chalcopyrite ZnSiAs2 / r2SCAN with the gap of HSE06, with independent particles / highest principal refractive index n_max (1550 nm) 3.29
Al2CTe [I-42d] / r2SCAN with the gap of HSE06, with independent particles / highest principal refractive index n_max (1550 nm) 2.93